Simulation summary

the BaTiO3/Sr0.5Pb0.5Hf0.75Ti0.25O3 heterojunction on Sr0.5Pb0.5Hf0.75Ti0.25O3(001) was studied in a dielectric-dependent hybrid with spin–orbit coupling (remark: this method failed a lab check: barrier for electrons), where its conduction band offset (Sr0.5Pb0.5Hf0.75Ti0.25O3 relative to BaTiO3) equals 0.953 eV.
AsMgPSi [Cc] was studied in r2SCAN with spin–orbit coupling, where its valence-band spin-splitting energy equals 2 meV, its valence-band spin-splitting coefficient α equals 0.13 eV Å and its conduction-band spin splitting equals 0.00 meV.
Within r²SCAN, Mo2PtRh2 [C2/c] is found to have an avg. Bader vol. (Mo) of 13.1 Å³, an avg. Bader vol. (Rh) of 14.9 Å³ and an avg. Bader vol. (Pt) of 17.2 Å³.
A substitutionally disordered alloy of AlPAs (89.2% As) [F-43m] was studied in r²SCAN, where its enthalpy of mixing equals 1.9 meV atom⁻¹, its solid-solution interaction parameter W equals 0.040 eV per shared site, its theoretical density equals 3.57 g cm⁻³ and its deviation from Vegard's law, (V − V_Vegard)/V_Vegard equals -0.1 %.
AgMgRh [P3m1] was studied in r²SCAN, where its resistivity–mean free path product along the worst axis equals 16.1 ×10⁻¹⁶ Ω m².
PrAuSn [P63mc] was studied in HSE, where its intrinsic a-axis conductivity normalised by the relaxation time τ at 300 K equals 53 ×10¹⁸ per Ω m s, its intrinsic a-axis conductivity normalised by the relaxation time τ at 600 K equals 57 ×10¹⁸ per Ω m s, its intrinsic a-axis conductivity normalised by the relaxation time τ at 900 K equals 63 ×10¹⁸ per Ω m s, its undoped electrical conductivity over relaxation time along the c axis at 300 K equals 18 ×10¹⁸ per Ω m s, its undoped electrical conductivity over relaxation time along the c axis at 600 K equals 20 ×10¹⁸ per Ω m s and its undoped electrical conductivity over relaxation time along the c axis at 900 K equals 24 ×10¹⁸ per Ω m s.
C5H4N2O7U [P21/c] was studied in r2SCAN+rVV10, where its convex hull distance ΔE_hull equals 148 meV atom⁻¹, its energy of cohesion equals 5.53 eV/atom, its theoretical density equals 3.67 g cm⁻³ and its formation energy per atom including spin-orbit coupling equals -1.147 eV/atom.
BiPSb [P-1] was studied in HSE, where its calculated E_gap with SO coupling equals 0.00 eV.
Within r²SCAN, LiMg2ReN4 [Pmn21] is found to have a volume of 12.6 Å³ per atom.
C9H11CdClN6O [P-1] was studied in r2SCAN+rVV10, where its calculated energy gap equals 3.58 eV.
C12H17KO [P21] was studied in r2SCAN+rVV10, where its energy separation between the two highest valence bands equals 0.24 eV.
AsC2SnZr4 [P-6m2] was studied in r2SCAN+SOC, where its ΔE_f equals -1.05 eV/atom.